When Ni₅Co (Cmmm, #65) is calculated with r²SCAN, the shear modulus is 103 GPa, the modulus of elasticity is 267 GPa, the Poisson coefficient is 0.30, the volumetric mass density is 9.24 g/cm^3, the bulk modulus is 218 GPa and the universal anisotropy index (5G_V/GR + KV/KR − 6) is 1.3.
When Mo₃Nb₂Ti (Cmmm, #65) is calculated with HSE, the calculated VBM–CBM gap is 0.0 eV.
We ran r²SCAN on KSi₂N₃ (Cmc2₁, #36) and found that its vibrational free energy F_vib at T = 50 K is 97 meV/atom, its vibrational free energy F_vib at T = 100 K is 97 meV/atom, its vibrational free energy F_vib at T = 200 K is 92 meV/atom, its vibrational free energy F_vib at T = 298 K is 83 meV/atom, its vibrational free energy F_vib at T = 600 K is 23 meV/atom and its vibrational free energy F_vib at T = 1000 K is -106 meV/atom.
We ran r²SCAN on NaNO (P2₁/c, #14) and found that its frequency of the most intense IR-active phonon is 1082 1/cm, its integrated molar absorption coefficient of the strongest IR band is 102 km/mol, its total intensity of the IR-active modes is 763 km/mol and its highest LO frequency of the IR-active modes is 1380 1/cm.
When free holes in CsZn₂BO₃Cl₂ (R32, #155) is calculated with HSE06+SOC, the S (300 K, doping 1e+18 cm⁻³) is 670 μV/K, the S (300 K, doping 1e+19 cm⁻³) is 471 μV/K, the S (300 K, doping 1e+20 cm⁻³) is 274 μV/K and the S (300 K, doping 1e+21 cm⁻³) is 89 μV/K.
We ran r²SCAN on LiHgPO4 (P-421m) and found that its electron DOS mass mde is 0.44 mₑ, its conduction band effective density of states Nc at 300 K is 7.4e+18 cm^-3, its ΔE to next CB is 1.28 eV, its valence-band hole effective mass is 1.8 mₑ, its density of states effective mass of holes is 8.0 mₑ and its VB effective density of states at 300 K is 5.6e+20 cm^-3.
When PtRhLaSb₂ (P4/nmm, #129) is calculated with HSE, the max abs(m) in Rh atomic spheres is 0.54 μB.
We ran r2SCAN+U on MnMgCaF₆ (P3̄1c, #163) and found that its highest spin moment in any atom-centred sphere is 4.32 μB, its average spin splitting in the highest 1 eV of occupied states is 0.001 eV, its average spin splitting within 1 eV above the conduction band minimum is 0.002 eV and its energy of the lowest competing magnetic order relative to the lowest altermagnetic order is 0.1 meV per magnetic atom.
When the (100) surface plane of PtB₂S₄O₁₆ (P1̄, #2) (terminated by O over SO₂, from the bulk band edges) is calculated with HSE, the surface ionization potential is 8.5 eV.
When interstitial H in YSc3Se6 (P21/m) (in the growth that favours it most) is calculated with r2SCAN with HSE06 band edges, the formation energy with the Fermi level at midgap is 1.16 eV.
When RhCuMnHf (F4̄3m, #216) is calculated with PET-OMat-S (machine-learned potential), the Hill shear modulus is 23.77 GPa, the Young's modulus (Voigt–Reuss–Hill average) is 67.55 GPa, the C11 is 147.3 GPa, the C12 is 140.7 GPa, the C44 is 64.33 GPa and the VRH Poisson's ratio is 0.421.
When C₆H₈N₂O₄S (P2₁/m, #11) is calculated with r2SCAN+rVV10 shifted to the HSE06 gap, the RI at 589 nm (along b) is 1.49, the refractive index at 589 nm in a direction 9° from the a axis is 1.81 and the principal refractive index at 589 nm (axis nearly normal to the ab plane) is 1.86.